formula, space group, functional, result
monoclinic TaNb5C3Se6, "Cm, No. 8", r²SCAN+D3(BJ)-ATM, volume of the conventional unit cell 526.8 Å³; number of formula units Z 2
corundum-type Ti2O3, R-3c, HSEsol, "volume of the conventional unit cell (hexagonal axes, 30 atoms) 306.6 Å³"
orthorhombic vanadium(III) oxyfluoride (VOF), "Pnma, No. 62", r²SCAN+U, volume of the conventional unit cell 118.8 Å³; number of formula units Z 4
trigonal KMgAsCl6, "P312, No. 149", PBEsol+D3, volume of the conventional unit cell (Z = 1) 236.0 Å³; volume per atom 26.23 Å³
rhombohedral MgCd2ZnS4, "R3m, No. 160", HSE03, volume of the conventional unit cell (hexagonal axes) 562.1 Å³; number of formula units Z 3; volume per atom 23.42 Å³
RbBF4, Pnma, r²SCAN, volume of the conventional unit cell 363.1 Å³; number of formula units Z 4
orthorhombic CrMn2Ir3, "Amm2, No. 38", MACE-MPA-0 (machine-learned potential), volume of the conventional unit cell 158.4 Å³; number of formula units Z 2
hexagonal rubidium antimonide, -, PBEsol, volume of the conventional unit cell (8 atoms) 381.2 Å³
monoclinic Na4WSe4S, "P21/c, No. 14", r²SCAN, volume of the conventional unit cell 1088 Å³; number of atoms in the cell 40; volume per atom 27.21 Å³
orthorhombic WCoGe, "Pnma, No. 62", r²SCAN+rVV10, volume of the conventional unit cell 156.9 Å³; number of atoms in the cell 12; volume per atom 13.08 Å³
monoclinic PdPtAs4, "P21/c, No. 14", r²SCAN, volume of the conventional unit cell (Z = 2) 217.9 Å³; volume per atom 18.16 Å³
tetragonal Mg5Rh2AgIn2, "P4/mbm, No. 127", r²SCAN, volume of the conventional unit cell 376.8 Å³; number of formula units Z 2
tetragonal Ti2Al5Si, "P4/mmm, No. 123", r²SCAN, volume of the conventional unit cell 121.8 Å³; number of formula units Z 1; volume per atom 15.22 Å³
NbTe2, R3m, PBE+D3(BJ), "volume of the conventional unit cell (hexagonal axes, Z = 3) 227.5 Å³"
cubic Ti3Te, "Pm-3m, No. 221", OFR2, volume of the conventional unit cell 69.16 Å³; number of formula units Z 1
orthorhombic Ba4Ag3AuAs2P2, "Imm2, No. 44", PET-OMat-S (machine-learned potential), volume of the conventional unit cell (24 atoms) 661.9 Å³